r2SCAN+rVV10 run on Ag2SiTe3 in Cmc21, no. 36 finished: energy above hull = 22 meV/atom, cohesive energy = 3.17 eV/atom, density = 5.80 g/cm³, formation energy with spin-orbit coupling = -0.054 eV/atom
r2SCAN run on FrCsPb2F6 in Fm-3m, -1.6% biaxial strain in the (111) plane finished: volume = 22.5 Å³ per atom
r2SCAN+rVV10 run on amorphous Ge30As28Si12Se30 (remark: a learned potential made the glass) finished: harmonic heat capacity (100 K) = 0.225 J/(g K), harmonic heat capacity (150 K) = 0.278 J/(g K), harmonic heat capacity (200 K) = 0.306 J/(g K), harmonic heat capacity (250 K) = 0.322 J/(g K), harmonic heat capacity (300 K) = 0.332 J/(g K), harmonic heat capacity (400 K) = 0.342 J/(g K)
LDA run on InSeF in C2/m, no. 12 finished: lowest optical phonon at the zone centre (negative if imaginary) = 66.64 cm⁻¹